* RbAg3Cd(CN)6 (P312): r²SCAN+U ΔSCF, scaled to measurement estimated energy of Eu²⁺'s lowest 4f-5d absorption 2.97 eV
* KBF4 (I41/a): r²SCAN+U ΔSCF, scaled to measurement estimated energy of Eu²⁺'s lowest 4f-5d absorption 3.66 eV